L10 MnPd (P4/mmm, tetragonal), -2.25% uniaxial strain along [110]
functional: PBEsol+DMFT
long-time d-shell moment in the paramagnet (maximum over sites): 3.966 μB
max. instantaneous d moment: 4.044 μB

HfW2CrN2 (P4mm)
functional: PBEsol+DMFT
long-time d-shell moment in the paramagnet (maximum over sites): 0.073 μB
max. instantaneous d moment: 1.807 μB
mass enhancement m*/m: 1.037

h-TiAl2, Ru(Al) (site 1 of 3), 12.5% Ru
functional: PBEsol+DMFT
long-time d-shell moment in the paramagnet (maximum over sites): 0.216 μB
max. instantaneous d moment: 1.646 μB

Os4FeGa5 (P4/mmm), +1.6% biaxial strain in the (110) plane, other dimensions held
functional: PBEsol+DMFT
long-time d-shell moment in the paramagnet (maximum over sites): 1.136 μB
max. instantaneous d moment: 2.018 μB
mass enhancement m*/m: 1.541

IrCo2Al3 (P4/mmm, tetragonal)
functional: PBEsol+DMFT
long-time d-shell moment in the paramagnet (maximum over sites): 0.203 μB
max. instantaneous d moment: 1.334 μB
mass enhancement m*/m: 1.451

FePt2Au3 (Cm, monoclinic)
functional: PBEsol+DMFT
long-time d-shell moment in the paramagnet (maximum over sites): 2.808 μB
max. instantaneous d moment: 2.917 μB

TiV3C2P2 (P3m1, trigonal)
functional: PBEsol+DMFT
long-time d-shell moment in the paramagnet (maximum over sites): 0.112 μB
max. instantaneous d moment: 1.770 μB

FeGeO2 (Cm, monoclinic)
functional: PBEsol+DMFT
long-time d-shell moment in the paramagnet (maximum over sites): 3.771 μB
max. instantaneous d moment: 3.815 μB